{"formula": "Bi₂TaOsO₈", "sg": "I-4", "xc": "SevenNet-0 (machine-learned potential)", "volume of the conventional unit cell (24 atoms) [Å³]": 332.4}
{"formula": "Cs2PdC2", "sg": "P-3m1", "xc": "PBE", "unit cell volume [Å³]": 151.4, "number of atoms in the cell": 5}
{"formula": "MgSnN₂", "sg": "P3m1", "xc": "LDA", "unit cell volume [Å³]": 54.28, "number of formula units Z": 1}
{"formula": "B₂Al₃P₃Sb₂", "sg": "R3m", "xc": "PBEsol", "unit-cell volume (hexagonal axes) [Å³]": 584.2, "number of atoms in the cell": 30, "volume per atom [Å³]": 19.47}
{"formula": "NiH", "sg": "F-43m", "xc": "PBE", "unit cell volume [Å³]": 56.32, "number of atoms in the cell": 8}
{"formula": "Na₁₅LiRh₈F₄₈", "sg": "P3", "xc": "r2SCAN", "volume of the conventional unit cell [Å³]": 931.0, "number of atoms in the cell": 72}
{"formula": "Cu₃FeS₈", "sg": "R-3", "xc": "r2SCAN", "volume of the unit cell (hexagonal axes) [Å³]": 550.4, "number of atoms in the cell": 36}
{"formula": "HfRu₃B", "sg": "Pm-3m", "xc": "HISS+SOC", "volume of the conventional unit cell (5 atoms) [Å³]": 66.95}
{"formula": "ScIn₇", "sg": "Fm-3m", "xc": "r2SCAN", "cell volume V (32 atoms) [Å³]": 788.2, "volume per atom [Å³]": 24.63}
{"formula": "A15 Ti₃Ir", "sg": "Pm-3n", "xc": "optB88-vdW", "unit cell volume (8 atoms) [Å³]": 124.9}
{"formula": "alpha-MoO₃", "sg": "Pnma", "xc": "r²SCAN+rVV10", "unit cell volume (16 atoms) [Å³]": 197.8}
{"formula": "RbAg₂FeV₂O₈", "sg": "P-3", "xc": "r²SCAN+U", "cell volume (14 atoms) [Å³]": 192.1}
{"formula": "In₄BPAs₄", "sg": "Imm2", "xc": "GFN1-xTB (tight binding)", "unit-cell volume [Å³]": 474.4, "number of atoms in the cell": 20}
{"formula": "NbFeNiGa", "sg": "I-4m2", "xc": "r2SCAN", "unit cell volume (Z = 2) [Å³]": 106.4}
{"formula": "Ni₃Sn₂", "sg": "R-3m", "xc": "r2SCAN", "unit cell volume (hexagonal axes) [Å³]": 461.3, "number of atoms in the cell": 30}
{"formula": "Ba₂CaO₃", "sg": "P-3m1", "xc": "PBE0", "volume of the conventional unit cell [Å³]": 111.3, "number of formula units Z": 1}